Simulation summary

We ran DFT-r2SCAN on rhombohedral BiMgO3 (R3) and found that its lowest optical phonon at the zone centre (negative if imaginary) is 102.7 cm⁻¹, its mean electronic relative permittivity is 5.081 and its long-wavelength refractive index (mean over directions) is 2.254.
When orthorhombic IrLa2Mg4Pd (Amm2) is calculated with PET-OMAD-S (machine-learned potential), the lowest optical phonon at the zone centre (negative if imaginary) is 57.31 cm⁻¹.
When Ta3W6NbMo2 (Immm) is calculated with DFT-PBEsol, the lowest optical phonon at the zone centre (negative if imaginary) is 129.0 cm⁻¹.
We ran DFT-r2SCAN on cubic AlLa3O (Pm-3m) (+2.25% [110]/[001] shear strain) and found that its lowest optical phonon at the zone centre (negative if imaginary) is 89.60 cm⁻¹.
When orthorhombic AlMo2 (Fmmm) is calculated with PET-MAD-S 1.6 (machine-learned potential), the lowest optical phonon at the zone centre (negative if imaginary) is 91.37 cm⁻¹.
When orthorhombic HfOTi2 (Cmmm) is calculated with DFT-PBEsol, the lowest optical phonon at the zone centre (negative if imaginary) is 155.9 cm⁻¹, the electron-phonon coupling constant λ is 0.268 and the electrons' mean free path at 300 K is 7.271 nm.
We ran DFT-r2SCAN on cubic CuPbSc (F-43m) (at the lattice parameters of ScAuPb) and found that its lowest optical phonon at the zone centre (negative if imaginary) is 124.8 cm⁻¹.
When Zn2As2O7 (C2/m) is calculated with PET-OMat-S (machine-learned potential), the lowest optical phonon at the zone centre (negative if imaginary) is -77.81 cm⁻¹.
When trigonal Mg2SSe2Zn (P3m1) is calculated with PET-MAD-S 1.6 (machine-learned potential), the lowest optical phonon at the zone centre (negative if imaginary) is 31.82 cm⁻¹.
When Pt2Cu5Ni (I4/mmm) (+2% biaxial strain in the (100) plane, other dimensions held) is calculated with DFT-PBEsol, the lowest optical phonon at the zone centre (negative if imaginary) is 59.58 cm⁻¹.
When C13H12N2O2 (P-1) (at 1 GPa) is calculated with PET-OMat-S+D3(BJ) (machine-learned potential), the lowest optical phonon at the zone centre (negative if imaginary) is 52.81 cm⁻¹.
We ran DFT-PBEsol on trigonal Al2InN3 (P3m1) (biaxial ε∥ = +0.75%, (10-10) plane) and found that its lowest optical phonon at the zone centre (negative if imaginary) is 60.24 cm⁻¹.
When Cd2Zn2SeTe3 (P3m1) is calculated with Stillinger-Weber (force field), the lowest optical phonon at the zone centre (negative if imaginary) is 38.14 cm⁻¹.
We ran HSE06+D3 on OsO4 (I-42m) (at 6 GPa) and found that its lowest optical phonon at the zone centre (negative if imaginary) is 157.5 cm⁻¹.
We ran DFT-PBEsol on hexagonal Cu2GaTi (P63/mmc) and found that its lowest optical phonon at the zone centre (negative if imaginary) is 94.19 cm⁻¹, its resistivity from phonons at 300 K (in the basal plane) is 34.33 μΩ cm, its resistivity from phonons at 300 K (along c) is 36.34 μΩ cm, its electron-phonon coupling constant λ is 0.301 and its electrons' mean free path at 300 K is 5.218 nm.
When rhombohedral Ge3S5Se (R3) is calculated with rVV10, the lowest optical phonon at the zone centre (negative if imaginary) is 84.69 cm⁻¹.